First-principles data

* CaVZnF₆ (P312): AM05 cell volume (9 atoms) 120.6 Å³